Computed values

hexagonal FeGeN2 (P63/mmc) by PBEsol -> cell volume V (Z = 2) 80.14 Å³
monoclinic NbAsP (Cm) by PET-MAD-S 1.6 (machine-learned potential) -> cell volume V 413.5 Å³, number of atoms in the cell 24
BaPbTi2O6 (I4mm) by LDA -> cell volume V (Z = 2) 243.0 Å³, volume per atom 12.15 Å³
CaSn2Sb2 (P-3m1) by PET-OMAD-S (machine-learned potential) -> cell volume V (5 atoms) 152.8 Å³, volume per atom 30.56 Å³
triclinic Pb2(BO3)F (P1) by r2SCAN -> cell volume V 329.7 Å³, number of atoms in the cell 21
cubic Sc3Ge (Pm-3m) by LDA -> cell volume V 75.72 Å³, number of atoms in the cell 4, volume per atom 18.93 Å³
trigonal MgHgS2 (P3m1) by HSEsol -> cell volume V 94.85 Å³, number of formula units Z 1, volume per atom 23.71 Å³
orthorhombic YZn5Ga2 (Immm) by r2SCAN -> cell volume V 270.2 Å³, number of atoms in the cell 16
PtPdSi2 (Pmn21) by PET-OMat-S (machine-learned potential) -> cell volume V 121.7 Å³, number of formula units Z 2
triclinic BeAg2SiTeSe3 (P1) by PBEsol -> cell volume V (Z = 1) 184.4 Å³, volume per atom 23.05 Å³
rhombohedral calcium tin oxide (CaSnO3) (R3m) by PBEsol -> cell volume V (hexagonal axes) 199.7 Å³, number of formula units Z 3
monoclinic NdTa3O9 (P21/m) by r2SCAN -> cell volume V (26 atoms) 334.9 Å³
spinel magnesium scandium selenide (Fd-3m) by PBEsol -> cell volume V (56 atoms) 1363 Å³, volume per atom 24.34 Å³
tetragonal TaRhCo2 (P4/mmm) by MACE-MPA-0 (machine-learned potential) -> cell volume V 52.54 Å³, number of atoms in the cell 4
rocksalt strontium polonide by r2SCAN+rVV10 -> cell volume V (Z = 4) 316.0 Å³
MgTiCuIn (P4mm) by vdW-DF -> cell volume V 74.67 Å³, number of atoms in the cell 4, volume per atom 18.67 Å³
V8Au2AlSiB4 (Imm2) by r2SCAN -> cell volume V 397.2 Å³, number of formula units Z 2
PtCo3Al4 (Im-3m) by r2SCAN -> cell volume V (Z = 2) 196.5 Å³
cubic LiAgGe2Cl6 (Pa-3) by r2SCAN -> cell volume V 1007 Å³, number of formula units Z 4
orthorhombic Mg3Au2Cu (Cmmm) by r2SCAN+rVV10 -> cell volume V (Z = 2) 198.7 Å³
rhombohedral InGa2Al2N5 (R3m) by PET-MAD-S 1.6 (machine-learned potential) -> cell volume V (hexagonal axes) 353.9 Å³, number of atoms in the cell 30
cubic TiCu2Ir (Fm-3m) by SCAN -> cell volume V (16 atoms) 207.6 Å³, volume per atom 12.97 Å³
monoclinic CuZn3O3 (Cm) by r2SCAN -> cell volume V 1814 Å³, number of formula units Z 22
tetragonal Ti2TaOs (P4/mmm) by r2SCAN -> cell volume V 64.26 Å³, number of atoms in the cell 4